First-principles data

crystal & symmetry & functional & result \\
\hline
tetragonal CaY$_2$Cu & P4/mmm & SevenNet-0 (machine-learned potential) & volume of the unit cell (Z = 1) 113.7 Å³ \\
Heusler ScAu$_2$Al & - & r²SCAN & unit cell volume 281.0 Å³; number of formula units Z 4 \\